Computed values

With r2SCAN+rVV10, we obtain for C$_{15}$H$_{14}$Cl$_{2}$N$_{2}$O$_{2}$ [P$\bar{1}$, No. 2] an electron density of states mass of 2.7 m_e, an effective density of conduction states at 300 K of 1.1e+20 per cm³, a distance to the next conduction band of 0.13 eV, a hole mass of 9.2 m_e, a hole density of states mass of 9.0 m_e and an effective density of valence states at 300 K of 6.8e+20 per cm³.
Calculations on Sc$_{3}$Hf$_{4}$Zr$_{2}$ [P$\bar{1}$, No. 2] with r²SCAN yield a states at Fermi level with spin-orbit coupling of 0.81 per eV per atom and a cohesive energy with spin-orbit coupling of 5.22 eV/atom.
Calculations on FeAu$_{2}$Rh [I$\bar{4}$m2, No. 119] (P = 4 GPa) with SevenNet-l3i5 (machine-learned potential) yield a lowest optical phonon at the zone centre (negative if imaginary) of 72.32 cm⁻¹.
Calculations on HfNiCuAl [P$\bar{6}$m2, No. 187] with r²SCAN yield a mean interband ε2 from 800 to 2500 nm of 31.
With r²SCAN, we obtain for V$_{5}$Mn$_{6}$Ge [Cmmm, No. 65] a theoretical band gap of 0.00 eV.
Calculations on Sc$_{2}$HfNi [Cmcm, No. 63] with r²SCAN yield a quadrupole coupling size (Hf) of 1198 MHz, a highest NQR line (Hf) of 235 MHz, a field gradient Vzz (Ni) of 6.45 ×10²¹ V/m², a field gradient's asymmetry (Ni) of 0.35, a quadrupole coupling size (Ni) of 25.3 MHz and a highest NQR line (Ni) of 12.9 MHz.
With r²SCAN, we obtain for ScPt$_{2}$In$_{7}$ [I4/mmm, No. 139] a mean Bader charge (Sc) of 1.38 e, a mean Bader charge (Pt) of -1.30 e and a mean Bader charge (In) of 0.17 e.
With GGA-PBEsol, we obtain for a (11$\bar{2}$0)-oriented BaSrCu$_{2}$Si$_{2}$ surface [P$\bar{3}$m1, No. 164] (8.2 Å slab) a density of states within about 0.2 eV of the Fermi level of 0.854 states/eV per atom.